ErPtSi (space group Pnma, no. 62) by r2SCAN -> σ_abs/V for a small spherical nanoparticle in water at λ = 400–700 nm 17 μm²/μm³, σ_abs/V for a small spherical nanoparticle in water at λ = 700–1350 nm 7.9 μm²/μm³